First-principles data

| formula | symmetry | case | method | remark | result |
|---|---|---|---|---|---|
| ordered Mg<sub>0.5</sub>Zn<sub>0.5</sub>Se | R3m, #160 | -1.5% biaxial strain in the (0001) plane | PET-OMat-S (machine-learned potential) | - | E<sub>strained</sub> − E<sub>unstrained</sub> 3.517 meV atom⁻¹; mean biaxial stress (tension positive) -1.511 GPa |
| TiAl3-type Pt<sub>3</sub>V | - | +0.75% uniaxial strain along [110] | MEAM (force field) | - | E<sub>strained</sub> − E<sub>unstrained</sub> 0.840 meV atom⁻¹; uniaxial stress (tension positive) 2.602 GPa |
| Al<sub>4</sub>CO<sub>4</sub> | Cmc2<sub>1</sub>, #36 | -2% uniaxial strain along [010] | PET-MAD-S 1.6 (machine-learned potential) | - | E<sub>strained</sub> − E<sub>unstrained</sub> 1.943 meV atom⁻¹; uniaxial stress (tension positive) -2.490 GPa |
| Se<sub>2</sub>TeZn<sub>3</sub> | Imm2, #44 | -3% biaxial strain in the (001) plane | DFT (PBEsol) | - | E<sub>strained</sub> − E<sub>unstrained</sub> 10.79 meV atom⁻¹; mean biaxial stress (tension positive) -2.467 GPa |
| Mg<sub>2</sub>Se<sub>2</sub>TeZn | I-4m2, #119 | +1.12% shear strain between [100] and [001] | DFT (PBEsol) | - | E<sub>strained</sub> − E<sub>unstrained</sub> 0.197 meV atom⁻¹; tangential stress 0.212 GPa |
| AgAl<sub>2</sub>Cu<sub>3</sub>Ga<sub>2</sub>Te<sub>8</sub> | C2, #5 | +0.8% biaxial strain in the (001) plane | DFT (PBEsol) | - | E<sub>strained</sub> − E<sub>unstrained</sub> 1.035 meV atom⁻¹; mean biaxial stress (tension positive) 0.779 GPa |
| Ga3AlPAs3 | Pmm2 | -1.5% uniaxial strain along [010] | DFT (PBEsol) | - | E<sub>strained</sub> − E<sub>unstrained</sub> 1.856 meV atom⁻¹; uniaxial stress (tension positive) -1.811 GPa |
| chalcopyrite As<sub>2</sub>MgSi | - | +1.8% shear strain between [001] and [100] | SCAN | - | E<sub>strained</sub> − E<sub>unstrained</sub> 1.123 meV atom⁻¹; tangential stress 0.858 GPa |
| ordered HgSe<sub>0.4</sub>Te<sub>0.6</sub> | R3m, #160 | +0.75% uniaxial strain along [1-100] | DFT (PBEsol) | - | E<sub>strained</sub> − E<sub>unstrained</sub> 0.156 meV atom⁻¹; uniaxial stress (tension positive) 0.237 GPa |
| CuMoNiTi<sub>3</sub> | I4/mmm, #139 | -1% biaxial strain in the (110) plane | CHGNet 0.3.0 (machine-learned potential) | - | E<sub>strained</sub> − E<sub>unstrained</sub> 0.816 meV atom⁻¹; mean biaxial stress (tension positive) -0.855 GPa |
| W3VCN | Imm2 | -1.5% biaxial strain in the (010) plane | PET-MAD-S 1.6 (machine-learned potential) | - | E<sub>strained</sub> − E<sub>unstrained</sub> 10.78 meV atom⁻¹; mean biaxial stress (tension positive) -10.26 GPa |
| akimotoite (MgSiO3) | R-3 | +3% biaxial strain in the (11-20) plane, other dimensions held | rigid-ion Morse (force field) | - | E<sub>strained</sub> − E<sub>unstrained</sub> 19.56 meV atom⁻¹; mean biaxial stress (tension positive) 10.01 GPa |
| B-type O<sub>3</sub>Sc<sub>2</sub> | C2/m, #12 | +1.5% uniaxial strain along [001] | rigid-ion Morse (force field) | - | E<sub>strained</sub> − E<sub>unstrained</sub> 2.598 meV atom⁻¹; uniaxial stress (tension positive) 4.812 GPa |
| Ti3Pt3Ge2Si | Imm2 | +1.6% biaxial strain in the (001) plane | MACE-MPA-0 (machine-learned potential) | - | E<sub>strained</sub> − E<sub>unstrained</sub> 5.429 meV atom⁻¹; mean biaxial stress (tension positive) 3.029 GPa |
| ordered Cd<sub>0.75</sub>Zn<sub>0.25</sub>S<sub>0.25</sub>Se<sub>0.75</sub> | P3m1, #156 | +1.5% uniaxial strain along [1-100] | Stillinger-Weber (force field) | - | E<sub>strained</sub> − E<sub>unstrained</sub> 1.586 meV atom⁻¹; uniaxial stress (tension positive) 1.331 GPa |
| ordered CdS<sub>0.5</sub>Se<sub>0.5</sub> | R3m, #160 | +3% biaxial strain in the (0001) plane, other dimensions held | DFT (PBEsol) | - | E<sub>strained</sub> − E<sub>unstrained</sub> 17.64 meV atom⁻¹; mean biaxial stress (tension positive) 3.376 GPa |
| ordered Cd<sub>0.75</sub>Zn<sub>0.25</sub>Se | Amm2, #38 | +3.6% shear strain between [010] and [100] | DFT (LDA) | - | E<sub>strained</sub> − E<sub>unstrained</sub> 1.142 meV atom⁻¹; tangential stress 0.392 GPa |
| ordered Mg<sub>0.25</sub>Zn<sub>0.75</sub>Se<sub>0.75</sub>Te<sub>0.25</sub> | P3m1, #156 | +0.5% biaxial strain in the (11-20) plane | DFT (r2SCAN) | - | E<sub>strained</sub> − E<sub>unstrained</sub> 0.395 meV atom⁻¹; mean biaxial stress (tension positive) 0.502 GPa |
| BaCu<sub>3</sub>O<sub>5</sub>Sr | Amm2, #38 | -3% biaxial strain in the (001) plane, other dimensions held | DFT (PBEsol) | doubtful: two programs disagree under PBEsol | E<sub>strained</sub> − E<sub>unstrained</sub> 19.42 meV atom⁻¹ |
| ordered Mg<sub>6</sub>ZnIn<sub>1.5</sub>Ga<sub>0.5</sub> | P-6, #174 | +2% biaxial strain in the (10-10) plane | PET-OMat-S (machine-learned potential) | - | E<sub>strained</sub> − E<sub>unstrained</sub> 3.904 meV atom⁻¹; mean biaxial stress (tension positive) 1.403 GPa |
| PbTa<sub>3</sub> | I-42m, #121 | -4.5% biaxial strain in the (110) plane, other dimensions held | SevenNet-l3i5 (machine-learned potential) | - | E<sub>strained</sub> − E<sub>unstrained</sub> 78.48 meV atom⁻¹; mean biaxial stress (tension positive) -15.91 GPa |
| Fe6InSb | P4/mmm | +3.6% biaxial strain in the (001) plane, other dimensions held | DFT (PBEsol) | - | E<sub>strained</sub> − E<sub>unstrained</sub> 27.50 meV atom⁻¹; mean biaxial stress (tension positive) 8.851 GPa |
| Cl<sub>4</sub>GaSeTa | C2, #5 | -3% uniaxial strain along [100] | rVV10 | - | E<sub>strained</sub> − E<sub>unstrained</sub> 1.561 meV atom⁻¹; uniaxial stress (tension positive) -0.591 GPa |
| BGaP<sub>2</sub> | P-4m2, #115 | -0.5% uniaxial strain along [001] | optPBE-vdW | - | E<sub>strained</sub> − E<sub>unstrained</sub> 0.235 meV atom⁻¹; uniaxial stress (tension positive) -0.901 GPa |